At the MACE-MPA-0 (machine-learned potential) level, Cu2ZnIn2Se5 (space group Cm) shows a volume of the unit cell (Z = 2) of 501.5 Å³. At the HSE06 level, TeO2 (space group P4_12_12) shows a volume of the unit cell of 213.5 Å³ and a number of formula units Z of 4. According to r²SCAN+rVV10, K4LiMg2GaAs4 (space group I-42m) has a unit-cell volume (Z = 2) of 610.1 Å³. According to MACE-MPA-0 (machine-learned potential), ScGa3B4O12 (space group R32) has a unit cell volume (hexagonal axes, 60 atoms) of 578.5 Å³.